## Bi(0001)/ML MoSe2
r²SCAN+rVV10 results
ideal work of separation (unrelaxed): 0.291 J m⁻²
interlayer spacing at the contact: 3.33 Å
WF of the contact: 4.04 eV
change in vacuum level upon adsorption of the 2D material: 0.0576 eV

## KGdCuWO6 (space group P21/m)
hybrid DFT (HSE06) results
net magnetic moment μ: 0.00 Bohr magnetons per atom

## non-crystalline ZrO2-Lu2O3-La2O3-HfO2 (molar ratio 75.7:10.7:7.7:5.9)
DFT (r2SCAN) results
remark: a learned potential made the glass
static dielectric constant ε0: 21.617

## Ra2Cu2NpS5 (space group C2/m)
DFT (r2SCAN) results
avg. Bader vol. (Ra): 29.6 Å3
avg. Bader vol. (Cu): 13.7 Å3
avg. Bader vol. (Np): 19.1 Å3
avg. Bader vol. (S): 27.7 Å3

## Ru3NiAl6 intermetallic (space group Amm2)
DFT (LDA) results
N(E) within ~0.2 eV of EF: 0.373 states/eV per atom

## MgCu5Au6 intermetallic (space group Immm)
DFT (r2SCAN) results
avg. Bader vol. (Mg): 5.2 Å3
avg. Bader vol. (Cu): 11.3 Å3
avg. Bader vol. (Au): 19.5 Å3

## Cs2MnICl6 (space group I4/mmm)
hybrid DFT (HSE06) results
calculated minimum direct energy gap: 1.51 eV
calculated E_gap with SO coupling: 1.31 eV

## half-Heusler TiNiSn (space group F-43m)
r²SCAN0 results
calculated minimum direct energy gap: 2.43 eV